First-principles data

Calculations on Na2GaAlO4 [I-4, No. 82] with mBEEF yield a unit cell volume (16 atoms) of 200.7 Å³.
Calculations on Rb2MoWBr12 [R-3m, No. 166] with r2SCAN yield a unit cell volume (hexagonal axes) of 1610 Å³ and a number of formula units Z of 3.
Calculations on HfGeO4 [Cm] with optPBE-vdW yield a unit cell volume of 316.1 Å³, a number of formula units Z of 4 and a volume per atom of 13.17 Å³.
With r2SCAN, we obtain for InGa2N3 [Imm2, No. 44] a unit cell volume (Z = 2) of 152.4 Å³.
Calculations on Rh2PdSb [I4/mmm, No. 139] with PBEsol yield a unit cell volume of 121.3 Å³, a number of formula units Z of 2 and a volume per atom of 15.16 Å³.
Calculations on Li2MgGeSe4 [I-4, No. 82] with PBEsol yield a unit cell volume (16 atoms) of 384.9 Å³.
With PET-OMat-S+D3(BJ) (machine-learned potential), we obtain for ordered CdAs1.5P0.5 [C2, No. 5] a unit cell volume (12 atoms) of 289.0 Å³.
With optPBE-vdW, we obtain for MgCd2Hg2O5 [C2/m, No. 12] a unit cell volume of 273.3 Å³, a number of formula units Z of 2 and a volume per atom of 13.66 Å³.
Calculations on Ga4SbAs3 [P-43m, No. 215] with GFN1-xTB (tight binding) yield a unit cell volume of 202.7 Å³ and a number of formula units Z of 1.
With r2SCAN, we obtain for Ag4CuInSn2 [Pm, No. 6] a unit cell volume (8 atoms) of 155.9 Å³.
With r2SCAN, we obtain for Nb4Co3Ni3Cu2 [Pm, No. 6] a unit cell volume of 153.1 Å³ and a number of atoms in the cell of 12.
With r2SCAN+rVV10, we obtain for PtHfS4 [P2/m, No. 10] a unit cell volume of 124.0 Å³ and a number of atoms in the cell of 6.